Simulation summary

[derived from HSE06, and from the study of doping limits (r2SCAN, against HSE06's band edges)] CuZn2AlS4 (I-4): Fermi energy range ΔE_F between the two doping limits = 1.45 eV